DFT results

formula  symmetry  case  functional  remark  result
YZn3As3  P6_3/mmc, no. 194  -  SevenNet-0 (machine-learned potential)  -  wavenumber of the lowest-lying optical phonon at the Brillouin zone centre (negative if imaginary) 13.44 1/cm
AgCuIn2Se4  I-4, no. 82  free carriers (electrons)  r2SCAN + SOC  The undoped crystal's own electrons and holes change the coefficient by 10 μV/K or more up to 10¹⁸ per cm³ at 600 K and up to 10¹⁹ at 900 K, and the second set's often at heavier doping and lower temperature too. Those values hang on the gap, and on giving electrons and holes the same relaxation time. r2SCAN usually makes a gap too narrow. HSE06 gives these bands a gap of 0.77 eV  thermopower at 900 K for a doping level of 1e+18 cm⁻³ -90 μV/K; thermopower at 900 K for a doping level of 1e+19 cm⁻³ -106 μV/K
CsCu4Cl7  Pmn21  -  r2SCAN+U+rVV10  -  density of states at the Fermi level 0.14 per eV per atom
MgHgGe2P4  I-4, no. 82  -  WC  -  average electron effective mass 0.10 m0